Computed values

1. CdInSbTe in R3m, oxygen-on-antimony substitution, Δμ at the growth limit of lowest defect ΔHf: r2SCAN+rVV10 with HSE06 band edges formation energy with Fermi level in mid gap 2.08 eV
2. BiCCaFO₄ in Pcca, fluorine-site vacancy, Δμ at the growth limit of lowest defect ΔHf: r2SCAN with HSE06 band edges (remark: The perfect crystal gains by a distortion that a defect or a carrier set off in another calculation, so it is probably unstable at 0 K, and these numbers are for the undistorted form) formation energy with Fermi level in mid gap -0.41 eV
3. alpha-OPb, native lead interstitial, Δμ at the growth limit of lowest defect ΔHf: r2SCAN+rVV10 with HSE06 band edges (remark: further charges may be stable) formation energy with Fermi level in mid gap 3.28 eV
4. defect chalcopyrite Al₂HgSe₄, magnesium-on-aluminum substitution, 2c site (0, 0.5, 0.25), most favorable growth conditions for this defect: r2SCAN with HSE06 band edges formation energy with Fermi level in mid gap 0.62 eV
5. NaCl-type SrTe, native strontium interstitial, Δμ at the growth limit of lowest defect ΔHf: r2SCAN+rVV10 with HSE06 band edges (remark: further charges may be stable) formation energy with Fermi level in mid gap 1.78 eV
6. stannite Ag₂CdS₄Sn, strontium-on-silver substitution, Δμ at the growth limit of lowest defect ΔHf: r2SCAN+rVV10 with HSE06 band edges formation energy with Fermi level in mid gap 1.09 eV
7. RuSe2 in Pa-3, As on Se's site, in the growth that favours it most: r2SCAN with HSE06 band edges formation energy with Fermi level in mid gap 1.06 eV
8. ordered ZnTe₀.₂₅Se₀.₇₅ in P4̄3m, lithium-on-zinc substitution, Δμ at the growth limit of lowest defect ΔHf: r2SCAN+rVV10 with HSE06 band edges (remark: further charges may be stable) formation energy with Fermi level in mid gap 0.19 eV
9. strontium bismuth oxide SrBi₂O₆ in P3̄1m, bismuth-on-strontium antisite, Δμ from equilibrium with the host's decomposition products: r2SCAN with HSE06 band edges formation energy with Fermi level in mid gap -0.46 eV
10. 15R-CSi, carbon-site vacancy, Wyck. 3a, frac. coords. 0 0 0.32, most defect-favoring growth limit: r2SCAN with HSE06 band edges formation energy with Fermi level in mid gap 3.58 eV
11. CdK₂O₆Se₂ in R3̄m, fluorine-on-oxygen substitution, Δμ at the growth limit of lowest defect ΔHf: r2SCAN with HSE06 band edges formation energy with Fermi level in mid gap 1.35 eV
12. potassium lithium gallium fluoride K₂LiGaF₆ in Fm3̄m, fluorine-site vacancy, Δμ at the growth limit of lowest defect ΔHf: r2SCAN with HSE06 band edges formation energy with Fermi level in mid gap -0.01 eV
13. GeS₃Si in P2₁/c, germanium-site vacancy, Δμ at the growth limit of lowest defect ΔHf: r2SCAN+rVV10 with HSE06 band edges (remark: further charges may be stable) formation energy with Fermi level in mid gap 0.83 eV
14. C₆H₅K₂NaO₇ in P1̄, sodium-site vacancy, Δμ from equilibrium with the host's decomposition products: r2SCAN+rVV10 with HSE06 band edges formation energy with Fermi level in mid gap 1.19 eV
15. strontium zinc arsenide Sr₂Zn₂As₃ in C2/m, phosphorus-on-arsenic substitution, 4i, frac. coords. 0.11 0 0.96, growth conditions minimizing the defect's E_form: r2SCAN with HSE06 band edges formation energy with Fermi level in mid gap 0.05 eV
16. lanthanum magnesium niobium nitride LaMg₂NbN₄ in Pmn2₁, magnesium-on-lanthanum antisite, Δμ at the growth limit of lowest defect ΔHf: r2SCAN with HSE06 band edges (remark: further charges may be stable) formation energy with Fermi level in mid gap 1.06 eV
17. indium arsenide InAs, arsenic-site vacancy, Δμ at the growth limit of lowest defect ΔHf: r2SCAN+rVV10 with HSE06 band edges formation energy with Fermi level in mid gap 1.76 eV
18. Cs2GeCl6 in Fm-3m, O on Cl's site, in the growth that favours it most: r2SCAN+rVV10 with HSE06 band edges formation energy with Fermi level in mid gap 2.45 eV
19. yavapaiite-type BaHfO₈P₂, nitrogen-on-oxygen substitution, 8j position, fractional coordinates 0.03, 0.26, 0.31, at the defect's most favourable allowed chemical potentials: r2SCAN with HSE06 band edges formation energy with Fermi level in mid gap 1.54 eV
20. Cu2HgSnSeS3 in Cm, Mg on Cu's site, in the growth that favours it most: r2SCAN with HSE06 band edges (remark: further charges may be stable) formation energy with Fermi level in mid gap 0.22 eV
21. BaBiSbO6 in P-31c, K on Ba's site, in equilibrium with the phases into which the crystal would decompose: r2SCAN with HSE06 band edges (remark: further charges may be stable) formation energy with Fermi level in mid gap 1.75 eV
22. ordered CdSe₀.₂₅S₀.₇₅ in R3m, native selenium interstitial, Δμ at the growth limit of lowest defect ΔHf: r2SCAN+rVV10 with HSE06 band edges (remark: further charges may be stable) formation energy with Fermi level in mid gap 1.71 eV
23. Sr2In2O5 in C2/m, F on O's site, site 2a at 0 0 0, in the growth that favours it most: r2SCAN with HSE06 band edges formation energy with Fermi level in mid gap -0.66 eV
24. MgSnAsP in I212121, Mg on Sn's site, in the growth that favours it most: r2SCAN+rVV10 with HSE06 band edges (remark: further charges may be stable) formation energy with Fermi level in mid gap 1.64 eV
25. Ag₂S₂SnTe in Imm2, antimony-on-tin substitution, Δμ at the growth limit of lowest defect ΔHf: r2SCAN+rVV10 with HSE06 band edges formation energy with Fermi level in mid gap 0.59 eV
26. BeP₂Si in I4̄2d, native beryllium interstitial, Δμ at the growth limit of lowest defect ΔHf: r2SCAN with HSE06 band edges formation energy with Fermi level in mid gap 2.24 eV
27. AgPS in Pnma, phosphorus-site vacancy, Δμ at the growth limit of lowest defect ΔHf: r2SCAN with HSE06 band edges formation energy with Fermi level in mid gap 1.15 eV
28. CCdN₂ in R3̄m, native cadmium interstitial, Δμ from equilibrium with the host's decomposition products: r2SCAN with HSE06 band edges (remark: further charges may be stable) formation energy with Fermi level in mid gap 3.12 eV
29. lead zirconium titanium oxide Pb₄Zr₃TiO₁₂ in Pm, oxygen-site vacancy, 1b site (0.11, 0.5, 0.43), under growth conditions most favorable to the defect: r2SCAN with HSE06 band edges (remark: further charges may be stable; The perfect crystal gains by a distortion that a defect or a carrier set off in another calculation, so it is probably unstable at 0 K, and these numbers are for the undistorted form) formation energy with Fermi level in mid gap 0.41 eV
30. CoGeTe in Pbca, nitrogen-on-tellurium substitution, Δμ at the growth limit of lowest defect ΔHf: r2SCAN with HSE06 band edges formation energy with Fermi level in mid gap 4.54 eV
31. Se₃SiSn in P2₁/c, silicon-site vacancy, Δμ at the growth limit of lowest defect ΔHf: r2SCAN+rVV10 with HSE06 band edges (remark: further charges may be stable) formation energy with Fermi level in mid gap 0.38 eV
32. ordered ZnSe₀.₇₅S₀.₂₅ in P4̄3m, nitrogen-on-sulfur substitution, Δμ at the growth limit of lowest defect ΔHf: r2SCAN with HSE06 band edges formation energy with Fermi level in mid gap 1.59 eV